r2SCAN meta-GGA predicts that HfRh2 (Pnma) has a total DOS at the Fermi energy calculated with SOC of 0.55 per eV per atom and a cohesive energy with SOC of 6.39 eV/atom.
r2SCAN meta-GGA predicts that YbFe4Al8 (I4/mmm) has a total DOS at the Fermi energy calculated with SOC of 0.68 per eV per atom.
r2SCAN meta-GGA gives Ni2IrPd (P4/mmm) a total DOS at the Fermi energy calculated with SOC of 0.87 per eV per atom.
r2SCAN meta-GGA predicts that YPtSn4 (Cmcm) has a total DOS at the Fermi energy calculated with SOC of 0.44 per eV per atom.